Calculated properties

| formula | space group | system | method | remark | result | measured |
|---|---|---|---|---|---|---|
| SrIrAs2 | Cmcm | - | r²SCAN | - | colour CIELAB (L*) 69; colour CIELAB (a*) 3; colour CIELAB (b*) -1; colour CIELAB (C*) 3 | - |
| PtNiCu6 | P4/mmm | - | r2SCAN+rVV10 | - | calculated band gap 0.00 eV | - |
| In2AlP3 | Cm | - | HSE | - | shortest distance between two atoms 2.372 Å | - |
| Ti3Fe2Co | P4/mmm | - | r²SCAN | - | elastic constant (C11) 249 GPa; elastic constant (C12) 67.4 GPa; elastic constant (C13) 74.4 GPa; elastic constant (C33) 282 GPa; elastic constant (C44) 80.0 GPa; elastic constant (C66) 79.5 GPa | - |
| LaYRu2Si2 | P4mm | - | r²SCAN | - | electrons per atom (filled shells, La 5d) 2.3; band centre from the Fermi level (filled shells, La 5d) -1.98 eV; electrons per atom (filled shells, La 4f) 0.2; band centre from the Fermi level (filled shells, La 4f) -1.63 eV; electrons per atom (filled shells, Y 4d) 1.9; band centre from the Fermi level (filled shells, Y 4d) -2.26 eV | - |
| Fe (110)/Sr2TiO4 (001) (K2NiF4 type) | - | - | r2SCAN+rVV10 | the interface didn't stay intact | spacing 1.31 Å | - |
| SiGe | Amm2 | applied [100]–[001] shear of +3% | GFN1-xTB (tight binding) | - | lowest optical phonon at the zone centre (negative if imaginary) 60.22 cm⁻¹ | - |
| SrHfSi3O9 | P-6c2 | aluminum substituting for hafnium (AlHf) | r2SCAN with HSE06 band edges | further charges may be stable | unpaired electrons (charge 0) 1; unpaired electrons (charge -1) 0.00 | - |
| Na3Ba3As2Bi | P-62m | - | GW (G₀W₀@HSE06) | - | calculated band gap 1.65 eV | - |
| stannite copper cadmium tin selenide | - | conduction electrons | r2SCAN + spin-orbit coupling | The undoped crystal's own electrons and holes change the coefficient by 10 μV/K or more up to 10¹⁸ per cm³ at 300 K, up to 10¹⁹ at 600 K and up to 10¹⁹ at 900 K, and the second set's often at heavier doping and lower temperature too. Those values hang on the gap, and on giving electrons and holes the same relaxation time. r2SCAN can close a real gap | Seebeck coefficient at 900 K (doping 1e+18 per cm³) -51 μV/K; Seebeck coefficient at 900 K (doping 1e+19 per cm³) -75 μV/K; Seebeck coefficient at 900 K (doping 1e+20 per cm³) -113 μV/K | - |
| cubic KZnF3 (110)/cubic CaF2 (110) junction | - | - | r2SCAN+rVV10 | - | work of separation 0.79 J/m²; shortest distance across 2.25 Å; interface dipole 1.87 eV | - |
| NiZnSn | F-43m | - | r²SCAN | - | formation energy -0.16 eV/atom | - |
| Ba2CuAu6Si | R-3m | - | r²SCAN | - | calculated band gap 0.00 eV | - |
| La2Pt4CuGa3 | P-4m2 | - | r²SCAN | - | states at the Fermi level 0.45 per eV per atom | - |
| Y6SiP2S3 | C2/m | - | r²SCAN | - | field gradient Vzz (P) 0.66 ×10²¹ V/m²; field gradient's asymmetry (P) 0.28 | - |
| Sr3CuAg2 | Cmcm | - | r2SCAN+rVV10 | - | net magnetic moment 0.00 μB/atom | - |
| alumina | P2/c | - | r²SCAN | - | energy above hull 44 meV/atom; cohesive energy 6.41 eV/atom; density 3.68 g/cm³ | Al2O3 (R-3c): density 3.9 g/cm³ (Dupont fibre); Al2O3 (rhombohedral, R-3c): cohesive energy 6.38 eV per atom (atomization enthalpy at 298 K, thermochemical cycle) |
| silica | P2_1/c | (100) surface, O-terminated, with Si beneath, from the bulk band edges | HSE | - | surface electron affinity 3.18 eV | SiO2 (phase not stated): surface electron affinity 0.9 eV |
| C10H24Cu2N4O8 | P-1 | 0.5 GPa | r2SCAN+D3(BJ) | not the ground state; without LO-TO splitting | highest zone-center phonon frequency 3180 cm-1 | - |
| Ag3MnI2Cl6 | C2/m | - | r2SCAN+U+rVV10 | - | net magnetic moment 0.23 μB/atom | - |
| CoPdGe4 | R-3m | biaxially strained by -3% in the (0001) plane | HSE | doubtful | energy relative to the unstrained cell 19.50 meV/atom | - |
| Na4PmTb3S8 | R-3m | - | r2SCAN shifted to the HSE06 gap | - | refractive index at 589 nm (across c) 2.39; refractive index at 589 nm (along c) 2.24 | - |
| Li3CeY2Se6 | C2/m | - | r²SCAN | - | magnetisation 0.041 T | - |
| Rb2NaCoF6 | Immm | - | HSE | - | electronic permittivity 2.21; refractive index 1.49; birefringence 0.010; reflectance below the gap 0.038; electronic polarisability 10.2 Å³ per formula unit | - |